Simulation summary

Formula	Symmetry	Method	Result
Ca3Ru4Sn4	I-43m	DFT (r2SCAN)	plasma energy 2.21 eV; r.m.s. Fermi speed 2.51 ×10⁵ m/s; ρλ 26.8 ×10⁻¹⁶ Ω m²
C2MnY2	C2/m	DFT (r2SCAN)	plasma energy 1.89 eV; r.m.s. Fermi speed 2.80 ×10⁵ m/s; ρλ 41.1 ×10⁻¹⁶ Ω m²; smallest principal plasma frequency 1.51 eV; maximum Drude plasma frequency 2.07 eV; resistivity scaling figure of merit ρλ for the best axis 36.1 ×10⁻¹⁶ Ω m²
Cu6ZnSi	P-6m2	DFT (r2SCAN)	plasma energy 6.96 eV; r.m.s. Fermi speed 8.73 ×10⁵ m/s; ρλ 9.37 ×10⁻¹⁶ Ω m²; smallest principal plasma frequency 6.37 eV; maximum Drude plasma frequency 8.00 eV; resistivity scaling figure of merit ρλ for the best axis 7.19 ×10⁻¹⁶ Ω m²
Sc4CPSe2	P2/m	DFT (r2SCAN)	plasma energy 3.44 eV; r.m.s. Fermi speed 5.56 ×10⁵ m/s; ρλ 23.7 ×10⁻¹⁶ Ω m²; smallest principal plasma frequency 2.90 eV; maximum Drude plasma frequency 3.78 eV; resistivity scaling figure of merit ρλ for the best axis 20.8 ×10⁻¹⁶ Ω m²
Ge3Ni2Y3	Cmcm	DFT (r2SCAN)	plasma energy 2.68 eV; r.m.s. Fermi speed 4.16 ×10⁵ m/s; ρλ 30.1 ×10⁻¹⁶ Ω m²; smallest principal plasma frequency 2.11 eV; maximum Drude plasma frequency 3.24 eV; resistivity scaling figure of merit ρλ for the best axis 21.9 ×10⁻¹⁶ Ω m²
AlC2Hf4In	P-3m1	DFT (r2SCAN)	plasma energy 4.16 eV; r.m.s. Fermi speed 6.70 ×10⁵ m/s; ρλ 19.5 ×10⁻¹⁶ Ω m²; smallest principal plasma frequency 1.97 eV; maximum Drude plasma frequency 4.91 eV; resistivity scaling figure of merit ρλ for the best axis 14.5 ×10⁻¹⁶ Ω m²
NbCo	Pnma	DFT (r2SCAN)	plasma energy 2.04 eV; r.m.s. Fermi speed 2.30 ×10⁵ m/s; ρλ 30.0 ×10⁻¹⁶ Ω m²; smallest principal plasma frequency 1.71 eV; maximum Drude plasma frequency 2.38 eV; resistivity scaling figure of merit ρλ for the best axis 25.5 ×10⁻¹⁶ Ω m²
BaCr2LaO8	C2	r²SCAN+U	plasma energy 0.67 eV; r.m.s. Fermi speed 0.76 ×10⁵ m/s; ρλ 91.7 ×10⁻¹⁶ Ω m²; smallest principal plasma frequency 0.20 eV; maximum Drude plasma frequency 0.92 eV; resistivity scaling figure of merit ρλ for the best axis 47.9 ×10⁻¹⁶ Ω m²
RhSSe2Y4	P2/m	DFT (r2SCAN)	plasma energy 2.85 eV; r.m.s. Fermi speed 3.39 ×10⁵ m/s; ρλ 22.1 ×10⁻¹⁶ Ω m²; smallest principal plasma frequency 2.50 eV; maximum Drude plasma frequency 3.13 eV; resistivity scaling figure of merit ρλ for the best axis 18.7 ×10⁻¹⁶ Ω m²
MoVW	Amm2	DFT (r2SCAN)	plasma energy 6.24 eV; r.m.s. Fermi speed 7.23 ×10⁵ m/s; ρλ 9.73 ×10⁻¹⁶ Ω m²; smallest principal plasma frequency 5.80 eV; maximum Drude plasma frequency 6.47 eV; resistivity scaling figure of merit ρλ for the best axis 9.09 ×10⁻¹⁶ Ω m²
Zr2TiNiPd3As4	Pm	DFT (r2SCAN)	plasma energy 1.08 eV; r.m.s. Fermi speed 2.23 ×10⁵ m/s; ρλ 105 ×10⁻¹⁶ Ω m²; smallest principal plasma frequency 0.82 eV; maximum Drude plasma frequency 1.30 eV; resistivity scaling figure of merit ρλ for the best axis 74.0 ×10⁻¹⁶ Ω m²
BaPdSr	C2/m	r²SCAN+rVV10	plasma energy 2.20 eV; r.m.s. Fermi speed 4.54 ×10⁵ m/s; ρλ 48.1 ×10⁻¹⁶ Ω m²; smallest principal plasma frequency 2.08 eV; maximum Drude plasma frequency 2.33 eV; resistivity scaling figure of merit ρλ for the best axis 39.2 ×10⁻¹⁶ Ω m²